Simulation summary

| Crystal | Space group | System | Theory | Result |
|---|---|---|---|---|
| Y0.875Ca0.125VO3 | Pnma, #62 | random-alloy phase | r2SCAN+U | mean sizes of spin moments in atomic spheres (V) 1.42 μB |
| Ti0.75Cr0.25Rh3 | Pm-3m | random alloy | r²SCAN | mean sizes of spin moments in atomic spheres (Ti) 0.10 μB; mean sizes of spin moments in atomic spheres (Cr) 2.61 μB |
| V0.25Zr0.75O2 | P2_1/c, #14 | random-alloy phase | r²SCAN | mean sizes of spin moments in atomic spheres (V) 0.77 μB |
| Al0.25V1.75O3 | C2/c, #15 | random-alloy phase | r2SCAN+U | mean sizes of spin moments in atomic spheres (V) 1.46 μB |
| Mg0.875Cu0.125WO4 | P2/c | random alloy | r²SCAN | mean sizes of spin moments in atomic spheres (Cu) 0.70 μB |
| V0.5Sc0.5Ni2Sn | Fm-3m, #225 | random-alloy phase | r²SCAN | mean sizes of spin moments in atomic spheres (V) 0.70 μB |
| FePd0.5Ni0.5 | P4/mmm | random alloy | r²SCAN | mean sizes of spin moments in atomic spheres (Fe) 3.10 μB; mean sizes of spin moments in atomic spheres (Ni) 0.83 μB; mean sizes of spin moments in atomic spheres (Pd) 0.35 μB |
| BaSn0.75Nb0.25O3 | Pm-3m, #221 | random-alloy phase | r²SCAN | mean sizes of spin moments in atomic spheres (Nb) 0.35 μB |
| YCr0.75Mn0.25O3 | Pnma | random alloy | r2SCAN+U | mean sizes of spin moments in atomic spheres (Cr) 2.36 μB; mean sizes of spin moments in atomic spheres (Mn) 3.25 μB |